{"formula": "BaCaTi2O6", "sg": "R3m", "xc": "DFT-r2SCAN", "unit cell volume (hexagonal axes) [Å³]": 369.9, "number of formula units Z": 3, "volume per atom [Å³]": 12.33}